1. triclinic C14H24Cu2O18 (P-1, #2): r2SCAN+rVV10 unit cell volume (58 atoms) 512.7 Å³, volume per atom 8.840 Å³
2. monoclinic C16H10ZnN4S4 (C2, #5): rVV10 unit cell volume 836.3 Å³, number of formula units Z 2
3. trigonal Lu3Cu3SeS5 (P31m, #157): r²SCAN unit cell volume 238.4 Å³, number of formula units Z 1, volume per atom 19.87 Å³
4. monoclinic Ga2Si2O7 (C2/m, #12): r2SCAN+D4 unit cell volume (22 atoms) 226.8 Å³, volume per atom 10.31 Å³
5. tetragonal SnPbSeTe (P4/mmm, #123): GGA-PBE unit cell volume (4 atoms) 126.7 Å³
6. rhombohedral Cs2RbSnF6 (R-3m, #166): r²SCAN unit cell volume (hexagonal axes) 1412 Å³, number of atoms in the cell 60
7. La2O3 (P42/mcm): r²SCAN unit cell volume (10 atoms) 189.1 Å³
8. trigonal Ag3Cu2Al3 (P3m1, #156): GGA-PBEsol unit cell volume (8 atoms) 120.5 Å³
9. monoclinic Ga6SbIO14F2 (C2/m, #12): optB86b-vdW unit cell volume (Z = 2) 515.5 Å³, volume per atom 10.74 Å³
10. cubic NiGaGe (F-43m, #216): r²SCAN unit cell volume 177.8 Å³, number of atoms in the cell 12
11. tetragonal Rh4LiGaGe2 (P4/mmm, #123): GGA-PBEsol unit cell volume (Z = 1) 105.6 Å³
12. rock-salt RbI (Fm-3m, #225): r²SCAN unit cell volume 406.1 Å³, number of atoms in the cell 8
13. LuAu2GaS4 (I-4): r2SCAN+D4 unit cell volume 364.1 Å³, number of formula units Z 2, volume per atom 22.76 Å³
14. C7H10NO5P (P-1): r2SCAN+rVV10 unit cell volume 421.4 Å³, number of atoms in the cell 48
15. hexagonal OsBe2 (P-62m, #189): r²SCAN unit cell volume (Z = 3) 86.31 Å³
16. hexagonal HfOsB (P-62m, #189): r²SCAN unit cell volume 117.8 Å³, number of atoms in the cell 9
17. monoclinic Bi2S3 (P21/c, #14): r2SCAN+rVV10 unit cell volume 511.4 Å³, number of atoms in the cell 20
18. orthorhombic SnSi3O8 (Fmm2, #42): GGA-PBE unit cell volume 985.3 Å³, number of formula units Z 4, volume per atom 20.53 Å³
19. Ti3TaRu4 (Pmmm): r²SCAN unit cell volume (8 atoms) 118.0 Å³
20. tetragonal OsIr (P4/mmm, #123): r²SCAN unit cell volume 84.72 Å³, number of atoms in the cell 6, volume per atom 14.12 Å³
21. orthorhombic PdBr2 (Pnnm, #58): r²SCAN unit cell volume (6 atoms) 177.8 Å³
22. orthorhombic Y3Ag2HgMg3 (Amm2, #38): r²SCAN unit cell volume (Z = 2) 425.5 Å³
23. monoclinic Na2B2TeO7 (C2/c, #15): r²SCAN unit cell volume 456.0 Å³, number of formula units Z 4
24. oldhamite (CaS): GGA-PBEsol unit cell volume (Z = 4) 179.3 Å³, volume per atom 22.41 Å³
25. cubic Zr3Al3C (Fd-3m, #227): r²SCAN unit cell volume 1903 Å³, number of formula units Z 16
26. rhombohedral AlCu (R-3m, #166): GGA-PBE unit cell volume (hexagonal axes) 82.88 Å³, number of atoms in the cell 6
27. cubic AgLaYAl (F-43m, #216): MACE-MPA-0 (machine-learned potential) unit cell volume (Z = 4) 417.7 Å³
28. rhombohedral CaAuAl4Ge2 (R-3m, #166): r²SCAN unit cell volume (hexagonal axes, 24 atoms) 486.2 Å³, volume per atom 20.26 Å³
29. orthorhombic SnSi7C2 (Imm2, #44): rMS-RPBEl unit cell volume 308.1 Å³, number of formula units Z 2
30. chalcopyrite ZnSnN2 (I-42d): r²SCAN unit cell volume 215.5 Å³, number of formula units Z 4
31. Mg2Cd2S2TeSe (Pm): LDA unit cell volume 206.2 Å³, number of formula units Z 1
32. tetragonal SrAgLaIn (P4mm, #99): PET-MAD-S 1.6 (machine-learned potential) unit cell volume 121.4 Å³, number of atoms in the cell 4